La₂YIr₉ in R3̄m | r2SCAN | electrons per atom (filled shells, La 5d) 2.3 | band centre from the Fermi level (filled shells, La 5d) -2.88 eV | electrons per atom (filled shells, La 4f) 0.2 | band centre from the Fermi level (filled shells, La 4f) -1.85 eV | electrons per atom (filled shells, Y 4d) 2.0 | band centre from the Fermi level (filled shells, Y 4d) -2.97 eV
Zr₁₂PtIn₃ in P4/mmm | r2SCAN | electrons per atom (filled shells, Zr 4d) 3.1 | band centre from the Fermi level (filled shells, Zr 4d) -1.44 eV | electrons per atom (filled shells, Pt 5d) 8.9 | band centre from the Fermi level (filled shells, Pt 5d) -3.43 eV | electrons per atom (filled shells, In 5s) 1.1 | band centre from the Fermi level (filled shells, In 5s) -6.23 eV
Ti6ZnAl in P4/mmm | r2SCAN | electrons per atom (filled shells, Ti 3d) 3.0 | band centre from the Fermi level (filled shells, Ti 3d) -1.21 eV | electrons per atom (filled shells, Zn 3d) 9.9 | band centre from the Fermi level (filled shells, Zn 3d) -7.01 eV | electrons per atom (filled shells, Al 3p) 2.7 | band centre from the Fermi level (filled shells, Al 3p) -2.42 eV
NbCoPd in Cmcm | r2SCAN | electrons per atom (filled shells, Nb 4d) 4.3 | band centre from the Fermi level (filled shells, Nb 4d) -2.74 eV | electrons per atom (filled shells, Co 3d) 7.7 | band centre from the Fermi level (filled shells, Co 3d) -2.42 eV | electrons per atom (filled shells, Pd 4d) 9.2 | band centre from the Fermi level (filled shells, Pd 4d) -3.46 eV
Cu2NbV3(PO4)6 in P1 | r²SCAN+U | electrons per atom (filled shells, Cu 3d) 9.4 | band centre from the valence band top (filled shells, Cu 3d) -2.14 eV | electrons per atom (filled shells, Nb 4d) 2.5 | band centre from the valence band top (filled shells, Nb 4d) -6.49 eV | electrons per atom (filled shells, V 3d) 3.0 | band centre from the valence band top (filled shells, V 3d) -2.98 eV
Na₂PbInBr₅ in Cmc2₁ | r²SCAN+rVV10 | electrons per atom (filled shells, Br 4p) 5.5 | band centre from the valence band top (filled shells, Br 4p) -1.98 eV
cubic TlI | r²SCAN+rVV10 | electrons per atom (filled shells, Tl 6s) 1.9 | band centre from the valence band top (filled shells, Tl 6s) -4.20 eV | electrons per atom (filled shells, Tl 6p) 0.9 | electrons per atom (filled shells, I 5p) 5.2 | band centre from the valence band top (filled shells, I 5p) -1.34 eV
CaLa₂YAs₄ in P2/m | r²SCAN+rVV10 | electrons per atom (filled shells, La 5d) 2.0 | electrons per atom (filled shells, La 4f) 0.2 | band centre from the Fermi level (filled shells, La 4f) -0.76 eV | electrons per atom (filled shells, Y 4d) 1.9 | electrons per atom (filled shells, As 4s) 1.6 | band centre from the Fermi level (filled shells, As 4s) -9.27 eV